At the rev-vdW-DF2 level, HfO3 (Cmcm, orthorhombic) shows a unit-cell volume (16 atoms) of 187.7 Å³.

According to DFT (PBE), B2 ScPt (Pm-3m) has a unit-cell volume of 35.94 Å³, a number of formula units Z of 1 and a volume per atom of 17.97 Å³.

According to DFT (PBEsol), Ru3MoN2 (P3m1, trigonal) has a unit-cell volume (6 atoms) of 66.28 Å³.

According to DFT (PBEsol), BaAl5 (P6/mmm, hexagonal) has a unit-cell volume (6 atoms) of 127.9 Å³.

At the PET-OMat-S (machine-learned potential) level, PdRuSi2 (P21/m, monoclinic) shows a unit-cell volume (8 atoms) of 114.2 Å³.

At the PET-MAD-S 1.6 (machine-learned potential) level, In4Ga2As3Sb3 (P3m1) shows a unit-cell volume of 356.8 Å³ and a number of formula units Z of 1.

At the DFT (PBEsol) level, B2 TaRu (Pm-3m) shows a unit-cell volume of 30.98 Å³ and a number of atoms in the cell of 2.

According to DFT (PBEsol), Ga2Al2B3P7 (Imm2, orthorhombic) has a unit-cell volume (Z = 2) of 452.0 Å³.

According to DFT (r2SCAN), Ac3ZnGe (C2/m, monoclinic) has a unit-cell volume of 681.2 Å³ and a number of atoms in the cell of 20.

According to TM, LaPtGeN (P4/nmm, tetragonal) has a unit-cell volume of 138.1 Å³, a number of atoms in the cell of 8 and a volume per atom of 17.26 Å³.

According to MS-B86bl, ScRhPt2 (P4/mmm, tetragonal) has a unit-cell volume (4 atoms) of 61.16 Å³.

According to SCAN+rVV10, In2Bi2Te5 (P-3m1, trigonal) has a unit-cell volume (9 atoms) of 286.8 Å³.